{"formula": "NbVIr2Sn2", "sg": "No. 6", "xc": "r²SCAN shifted to the HSE06 gap", "n (E ∥ b, λ = 589 nm)": 7.22, "refractive index n for 589 nm light polarised normal to (001)": 7.23, "real part of the refractive index for E ∥ a at 589 nm": 7.56}
{"formula": "Tb3FeGaS7", "sg": "No. 173", "xc": "r²SCAN shifted to the HSE06 gap", "refractive index at 589 nm (E ⊥ c)": 2.51, "refractive index along the c axis at 589 nm": 2.57}
{"formula": "Ni-MOF-74 (C8H2Ni2O6)", "xc": "r²SCAN+rVV10 shifted to the HSE06 gap", "refractive index at 589 nm (E ⊥ c)": 1.50, "refractive index along the c axis at 589 nm": 1.63}
{"formula": "Li3Mn2US6", "sg": "No. 12", "xc": "r²SCAN shifted to the HSE06 gap", "refractive index (589 nm, nearly ⊥ ab plane)": 2.72, "n (E ∥ b, λ = 589 nm)": 3.25, "refractive index at 589 nm in a direction 3° from the a axis": 3.28}
{"formula": "SrAgTaS4", "sg": "No. 11", "xc": "r²SCAN+rVV10 shifted to the HSE06 gap", "n (E ∥ b, λ = 589 nm)": 2.53, "n (λ = 589 nm, E at 15° to c)": 2.60, "refractive index at 589 nm in a direction 29° from the a axis": 2.71}
{"formula": "Bi6MgO8(SO4)2", "sg": "C2", "xc": "r²SCAN shifted to the HSE06 gap + SOC", "refractive index at 589 nm in a direction 6° from the a axis": 2.06, "n (E ∥ b, λ = 589 nm)": 2.15, "refractive index (589 nm, nearly ⊥ ab plane)": 2.21}
{"formula": "LiBiHfS4", "sg": "No. 74", "xc": "r²SCAN shifted to the HSE06 gap", "real part of the refractive index for E ∥ a at 589 nm": 3.10, "n (E ∥ b, λ = 589 nm)": 2.95, "refractive index along the c axis at 589 nm": 3.07}
{"formula": "RbInVBr6", "sg": "No. 163", "xc": "r²SCAN+U+rVV10 shifted to the HSE06 gap", "refractive index at 589 nm (E ⊥ c)": 1.94, "refractive index along the c axis at 589 nm": 1.84}
{"formula": "barium metaniobate", "sg": "No. 51", "xc": "r²SCAN shifted to the HSE06 gap", "real part of the refractive index for E ∥ a at 589 nm": 2.15, "n (E ∥ b, λ = 589 nm)": 2.41, "refractive index along the c axis at 589 nm": 2.28}
{"formula": "C17H19MnO2", "sg": "No. 2", "xc": "r²SCAN+rVV10 shifted to the HSE06 gap", "n (λ = 589 nm, E at 43° to c)": 1.78, "refractive index at 589 nm in a direction 21° from the a axis": 1.81, "589 nm refractive index along an indicatrix axis inclined at 11° to b": 1.87}
{"formula": "tricalcium orthophosphate", "sg": "No. 38", "expt.": "Ca3(PO4)2 (whitlockite, R3c): refractive index 1.629 (single crystal, at 589 nm, in the basal plane, natural crystal, minor Fe, Mg, Mn for Ca); Ca3(PO4)2 (β, R3c): refractive index 1.62 (at 589 nm, along c)", "xc": "r²SCAN shifted to the HSE06 gap", "real part of the refractive index for E ∥ a at 589 nm": 1.65, "n (E ∥ b, λ = 589 nm)": 1.63, "refractive index along the c axis at 589 nm": 1.65}
{"formula": "Li2Mg3Si2", "sg": "No. 160", "xc": "r²SCAN shifted to the HSE06 gap", "refractive index at 589 nm (E ⊥ c)": 4.72, "refractive index along the c axis at 589 nm": 4.79}
{"formula": "MnIn2F6", "sg": "P-1", "xc": "r²SCAN+U shifted to the HSE06 gap", "refractive index at 589 nm in a direction 23° from the a axis": 1.69, "589 nm refractive index along an indicatrix axis inclined at 45° to b": 1.74, "n (λ = 589 nm, E at 26° to c)": 1.91}
{"formula": "ZrSi2O6", "sg": "C2/c", "xc": "r²SCAN shifted to the HSE06 gap", "n (λ = 589 nm, E at 3° to c)": 1.68, "n (E ∥ b, λ = 589 nm)": 1.72, "RI at 589 nm (almost normal to the bc plane)": 1.74}
{"formula": "C15H18INO", "sg": "No. 2", "xc": "r²SCAN+rVV10 shifted to the HSE06 gap", "n (λ = 589 nm, E at 45° to c)": 1.66, "refractive index at 589 nm in a direction 15° from the a axis": 1.86, "589 nm refractive index along an indicatrix axis inclined at 30° to b": 1.93}
{"formula": "C16H22O14P4Pr2", "sg": "P-1", "xc": "r²SCAN+rVV10 shifted to the HSE06 gap", "589 nm refractive index along an indicatrix axis inclined at 47° to b": 1.63, "refractive index at 589 nm in a direction 25° from the a axis": 1.78, "n (λ = 589 nm, E at 39° to c)": 1.86}
{"formula": "SrAgF6", "sg": "No. 2", "xc": "r²SCAN shifted to the HSE06 gap", "589 nm refractive index along an indicatrix axis inclined at 30° to b": 2.05, "refractive index at 589 nm in a direction 37° from the a axis": 2.22, "n (λ = 589 nm, E at 45° to c)": 2.79}
{"formula": "Rb3Bi2Cl9", "sg": "P321", "xc": "r²SCAN+rVV10 shifted to the HSE06 gap", "refractive index at 589 nm (E ⊥ c)": 1.94, "refractive index along the c axis at 589 nm": 1.95}
{"formula": "copper silver sulfide", "sg": "No. 63", "xc": "r²SCAN shifted to the HSE06 gap", "real part of the refractive index for E ∥ a at 589 nm": 3.67, "n (E ∥ b, λ = 589 nm)": 2.96, "refractive index along the c axis at 589 nm": 3.06}
{"formula": "Li2Ba2US5", "sg": "No. 12", "xc": "r²SCAN shifted to the HSE06 gap", "refractive index at 589 nm in a direction 22° from the a axis": 2.18, "n (λ = 589 nm, E at 50° to c)": 2.30, "n (E ∥ b, λ = 589 nm)": 2.49}
{"formula": "Ba2ZnS3", "sg": "No. 62", "xc": "r²SCAN+rVV10 shifted to the HSE06 gap", "real part of the refractive index for E ∥ a at 589 nm": 2.32, "n (E ∥ b, λ = 589 nm)": 2.36, "refractive index along the c axis at 589 nm": 2.33}
{"formula": "SrFeF5", "sg": "No. 71", "xc": "r²SCAN+U shifted to the HSE06 gap", "real part of the refractive index for E ∥ a at 589 nm": 1.47, "n (E ∥ b, λ = 589 nm)": 1.45, "refractive index along the c axis at 589 nm": 1.49}
{"formula": "YBiOS2", "sg": "No. 129", "xc": "r²SCAN+rVV10 shifted to the HSE06 gap", "refractive index at 589 nm (E ⊥ c)": 4.44, "refractive index along the c axis at 589 nm": 3.01}
{"formula": "SrHfTeO6", "sg": "No. 163", "xc": "r²SCAN shifted to the HSE06 gap", "refractive index at 589 nm (E ⊥ c)": 1.87, "refractive index along the c axis at 589 nm": 1.78}
{"formula": "germanium(II) selenide", "sg": "No. 59", "expt.": "GeSe (Pnma): refractive index 4.25 (at 589 nm)", "xc": "r²SCAN shifted to the HSE06 gap", "real part of the refractive index for E ∥ a at 589 nm": 6.16, "n (E ∥ b, λ = 589 nm)": 7.02, "refractive index along the c axis at 589 nm": 4.82}
{"formula": "FrTbCdSe3", "sg": "No. 63", "xc": "r²SCAN+rVV10 shifted to the HSE06 gap", "real part of the refractive index for E ∥ a at 589 nm": 2.51, "n (E ∥ b, λ = 589 nm)": 2.38, "refractive index along the c axis at 589 nm": 2.54}
{"formula": "calcium chromate(V)", "sg": "No. 5", "xc": "r²SCAN+U shifted to the HSE06 gap", "refractive index at 589 nm in a direction 6° from the a axis": 2.22, "n (E ∥ b, λ = 589 nm)": 2.36, "refractive index (589 nm, nearly ⊥ ab plane)": 2.44}
{"formula": "Ag2CoPdF6", "sg": "No. 2", "xc": "r²SCAN+U shifted to the HSE06 gap", "n (λ = 589 nm, E at 11° to c)": 1.91, "refractive index at 589 nm in a direction 41° from the a axis": 1.93, "589 nm refractive index along an indicatrix axis inclined at 44° to b": 2.04}
{"formula": "Li2GeAt4", "sg": "C2/m", "xc": "r²SCAN+rVV10 shifted to the HSE06 gap", "refractive index (589 nm, nearly ⊥ ab plane)": 3.02, "n (E ∥ b, λ = 589 nm)": 3.18, "refractive index at 589 nm in a direction 7° from the a axis": 3.25}
{"formula": "C6H17BClN", "sg": "P21", "xc": "r²SCAN+rVV10 shifted to the HSE06 gap", "real part of the refractive index for E ∥ a at 589 nm": 1.61, "refractive index n for 589 nm light polarised normal to (001)": 1.62, "n (E ∥ b, λ = 589 nm)": 1.65}
{"formula": "KSr2AcS4", "sg": "No. 10", "xc": "r²SCAN+rVV10 shifted to the HSE06 gap", "n (λ = 589 nm, E at 40° to c)": 2.17, "n (E ∥ b, λ = 589 nm)": 2.19, "refractive index at 589 nm in a direction 22° from the a axis": 2.23}
{"formula": "Na2CaHfS4", "sg": "P2/m", "xc": "r²SCAN shifted to the HSE06 gap", "n (λ = 589 nm, E at 41° to c)": 2.29, "refractive index at 589 nm in a direction 23° from the a axis": 2.50, "n (E ∥ b, λ = 589 nm)": 2.53}